Calculated properties

Within DFT (PBEsol), Zn₃HgSSeTe₂ [Fmm2] is found to have a unit-cell volume of 1646 Å³, a number of formula units Z of 8 and a volume per atom of 25.72 Å³.

double perovskite Pb₂MgTeO₆ [R3̄] was studied in DFT (r2SCAN), where its unit cell volume (hexagonal axes) equals 383.4 Å³ and its number of atoms in the cell equals 30.

Ag₅In₃ [P3̄m1] was studied in DFT (PBE), where its unit cell volume (Z = 1) equals 169.1 Å³.

trirutile nickel tantalate was studied in DFT (r2SCAN), where its unit cell volume equals 203.7 Å³ and its number of formula units Z equals 2.

Mg3CdZr4Zn4 [I4mm] was studied in r2SCAN+SOC, where its volume of the unit cell (24 atoms) equals 464.9 Å³.

KBC [P63/mmc] was studied in vdW-DF3-opt1, where its unit cell volume (6 atoms) equals 68.17 Å³ and its volume per atom equals 11.36 Å³.

HgPdSe₂ [P4₂/mmc] was studied in r2SCAN+rVV10, where its cell volume (8 atoms) equals 200.6 Å³.

Within WC, Sr₂MgAs₂ [Cmc2₁] is found to have a unit cell volume of 568.4 Å³, a number of formula units Z of 4 and a volume per atom of 28.42 Å³.